Simulation summary

Q: What does r2SCAN give for cubic perovskite RbHgF3?
A: The unit cell volume is 93.60 Å³ and the number of formula units Z is 1.

Q: What does HSE06 give for CsRbAg6Se4 (space group Cm)?
A: The cell volume V is 634.1 Å³ and the number of formula units Z is 2.

Q: What does PBE give for PbFe2HfO6 (space group R3, no. 146)?
A: The cell volume (hexagonal axes, Z = 3) is 368.1 Å³.

Q: What does PBE give for CaMgTa2N4 (space group I-4m2, no. 119)?
A: The unit cell volume is 178.8 Å³ and the number of formula units Z is 2.

Task: estimate the r2SCAN result for Ce4Ni6Al23 (space group C2/m, no. 12).
Answer: unit-cell volume 1099 Å³, number of formula units Z 2 and volume per atom 16.65 Å³

Q: What does r2SCAN give for YMg4Zr3 (space group Im-3m)?
A: The volume of the unit cell (Z = 2) is 368.6 Å³ and the volume per atom is 23.04 Å³.

Q: What does HISS give for MoCoGaC (space group P-3m1, no. 164)?
A: The cell volume (8 atoms) is 90.60 Å³ and the volume per atom is 11.32 Å³.

Q: What does r2SCAN give for Ti3Co2NiSi3 (space group Cm, no. 8)?
A: The unit cell volume is 258.4 Å³, the number of formula units Z is 2 and the volume per atom is 14.35 Å³.

Q: What does r2SCAN give for Dy2Ru2Sn (space group C2/c, no. 15)?
A: The unit cell volume (Z = 4) is 426.4 Å³.

Task: estimate the r²SCAN+U+rVV10 result for Tl2MnF5·H2O (space group Cmcm).
Answer: cell volume V 605.0 Å³ and number of formula units Z 4

Q: What does r²SCAN+rVV10 give for Fr2PbI2Cl2 (space group I4/mmm, no. 139)?
A: The cell volume V (14 atoms) is 615.2 Å³ and the volume per atom is 43.94 Å³.

Q: What does OFR2 give for MgCd2Y3Cu3 (space group Amm2, no. 38)?
A: The cell volume V is 365.7 Å³ and the number of atoms in the cell is 18.

Task: estimate the OFR2 result for CoAu2In2 (space group P3m1).
Answer: cell volume (5 atoms) 93.50 Å³

Task: estimate the PBEsol result for CdSnSe2 (space group P4/mmm).
Answer: cell volume (4 atoms) 96.92 Å³

Task: estimate the r2SCAN result for SrSnS2 (space group P2_1/c, no. 14).
Answer: conventional cell volume 426.8 Å³ and number of formula units Z 4

Task: estimate the r2SCAN result for Hf2NbAg (space group P4/mmm).
Answer: cell volume V (Z = 1) 79.14 Å³ and volume per atom 19.79 Å³

Task: estimate the r2SCAN result for Mn2Pd9Cd (space group P4/mmm, no. 123).
Answer: volume of the unit cell (Z = 1) 182.3 Å³ and volume per atom 15.19 Å³

Task: estimate the r2SCAN result for Al3PSe3 (space group Amm2, no. 38).
Answer: conventional cell volume 327.6 Å³ and number of atoms in the cell 14

Task: estimate the r²SCAN+rVV10 result for CaBi2O6 (space group P4_2/mnm, no. 136).
Answer: cell volume 251.6 Å³ and number of atoms in the cell 18

Task: estimate the r2SCAN result for scheelite-type NaIO4.
Answer: volume of the unit cell 334.8 Å³ and number of formula units Z 4

Q: What does r²SCAN+rVV10 give for Cs3Ca2At2Br5 (space group I4/mmm, no. 139)?
A: The unit cell volume (24 atoms) is 979.4 Å³.

Q: What does r2SCAN give for CaEu5Zn4Ga2 (space group I4/mmm, no. 139)?
A: The conventional cell volume is 616.4 Å³ and the number of formula units Z is 2.

Q: What does PBE+rVV10L give for NaCl-type SnSb?
A: The cell volume (Z = 4) is 233.0 Å³.

Q: What does r²SCAN+U give for Fe4Ti2O9 (space group P1, no. 1)?
A: The unit cell volume is 314.1 Å³, the number of formula units Z is 2 and the volume per atom is 10.47 Å³.

Q: What does HSE06 give for Pt5AlSn (space group P4/mmm, no. 123)?
A: The unit cell volume is 116.2 Å³ and the number of formula units Z is 1.

Task: estimate the PBEsol result for CdPb4SSe4 (space group I-4m2).
Answer: unit cell volume (20 atoms) 713.9 Å³

Q: What does r2SCAN give for Ag2BeF6 (space group P2/c, no. 13)?
A: The volume of the conventional unit cell is 222.3 Å³, the number of formula units Z is 2 and the volume per atom is 12.35 Å³.

Q: What does r2SCAN give for NaCuFe2S4 (space group Pc, no. 7)?
A: The unit cell volume (16 atoms) is 323.8 Å³ and the volume per atom is 20.24 Å³.

Q: What does PBEsol+D3(BJ) give for Ga2AlInS6 (space group R3, no. 146)?
A: The volume of the unit cell (hexagonal axes, 30 atoms) is 556.2 Å³.

Q: What does PBEsol+D3(BJ) give for CdZnTe2 (space group P-4m2)?
A: The unit cell volume is 118.7 Å³, the number of atoms in the cell is 4 and the volume per atom is 29.68 Å³.

Q: What does r2SCAN give for MgCdTe2 (space group R3m, no. 160)?
A: The conventional cell volume (hexagonal axes) is 413.6 Å³, the number of atoms in the cell is 12 and the volume per atom is 34.47 Å³.

Task: estimate the r²SCAN+rVV10 result for InF3 (space group R-3c, no. 167).
Answer: unit cell volume (hexagonal axes) 335.0 Å³, number of atoms in the cell 24 and volume per atom 13.96 Å³